First-principles data

Formula & Symmetry & Method & Result \\
\hline
Co$_2$Pd$_4$Sb$_3$Sc$_5$Sn$_2$ & I$\bar{4}$m2 & r2SCAN & unit cell volume (Z = 2) 634.2 Å³; volume per atom 19.82 Å³ \\
CNNb$_2$Ti$_6$ & Fm$\bar{3}$m & r²SCAN+SOC & unit cell volume 590.0 Å³; number of formula units Z 4; volume per atom 14.75 Å³ \\